First-principles data

K2CrCl4F (P4/mmm) was studied in r2SCAN+U, where its unit cell volume (8 atoms) equals 202.3 Å³.